r²SCAN predicts that Nb2SrBaO6 (P4/mmm) has a ħω_p of 4.73 eV, a root-mean-square Fermi velocity of 6.91 ×10⁵ m/s, a bulk resistivity × electron mean free path of 15.2 ×10⁻¹⁶ Ω m², a min. plasma freq. of 4.73 eV, a ħω_p (max) of 4.75 eV and a ρ0λ along the best axis of 15.0 ×10⁻¹⁶ Ω m².

r²SCAN predicts that PdNi5Ti6 (C2/m) has a ħω_p of 3.01 eV, a root-mean-square Fermi velocity of 2.61 ×10⁵ m/s, a bulk resistivity × electron mean free path of 15.2 ×10⁻¹⁶ Ω m², a min. plasma freq. of 1.98 eV, a ħω_p (max) of 3.98 eV and a ρ0λ along the best axis of 9.23 ×10⁻¹⁶ Ω m².

r²SCAN gives In2Pt4Y3 (C2/m) a ħω_p of 3.91 eV, a root-mean-square Fermi velocity of 4.95 ×10⁵ m/s, a bulk resistivity × electron mean free path of 17.0 ×10⁻¹⁶ Ω m², a min. plasma freq. of 2.83 eV, a ħω_p (max) of 4.87 eV and a ρ0λ along the best axis of 12.1 ×10⁻¹⁶ Ω m².

r²SCAN predicts that SrNi5Sn3 (Cmcm) has a ħω_p of 2.82 eV, a root-mean-square Fermi velocity of 3.10 ×10⁵ m/s, a bulk resistivity × electron mean free path of 21.2 ×10⁻¹⁶ Ω m², a min. plasma freq. of 2.32 eV, a ħω_p (max) of 3.53 eV and a ρ0λ along the best axis of 14.3 ×10⁻¹⁶ Ω m².

r²SCAN predicts that Sr5C4S (Cm) has a ħω_p of 1.27 eV, a root-mean-square Fermi velocity of 2.07 ×10⁵ m/s, a bulk resistivity × electron mean free path of 64.7 ×10⁻¹⁶ Ω m², a min. plasma freq. of 0.74 eV, a ħω_p (max) of 1.64 eV and a ρ0λ along the best axis of 38.2 ×10⁻¹⁶ Ω m².

r²SCAN gives Ga3Ni2Sc2 (C2/m) a ħω_p of 4.02 eV, a root-mean-square Fermi velocity of 3.65 ×10⁵ m/s, a bulk resistivity × electron mean free path of 12.9 ×10⁻¹⁶ Ω m², a min. plasma freq. of 2.76 eV, a ħω_p (max) of 4.69 eV and a ρ0λ along the best axis of 9.92 ×10⁻¹⁶ Ω m².

r²SCAN gives FeTb3B7 (Cmcm) a ħω_p of 1.94 eV, a root-mean-square Fermi velocity of 3.04 ×10⁵ m/s, a bulk resistivity × electron mean free path of 41.7 ×10⁻¹⁶ Ω m², a min. plasma freq. of 1.69 eV, a ħω_p (max) of 2.28 eV and a ρ0λ along the best axis of 30.0 ×10⁻¹⁶ Ω m².

r²SCAN predicts that Pt5As (C2/m) has a ħω_p of 3.36 eV, a root-mean-square Fermi velocity of 3.22 ×10⁵ m/s, a bulk resistivity × electron mean free path of 15.1 ×10⁻¹⁶ Ω m², a min. plasma freq. of 3.10 eV, a ħω_p (max) of 3.60 eV and a ρ0λ along the best axis of 13.8 ×10⁻¹⁶ Ω m².